When hafnium vanadium oxide (HfV2O5) in #14 is calculated with r2SCAN+U+rVV10, the conventional cell volume is 679.0 Å³ and the number of formula units Z is 8.
We ran GGA-PBEsol on γ-SrRh2As2 and found that its conventional cell volume is 193.1 Å³ and its number of atoms in the cell is 10.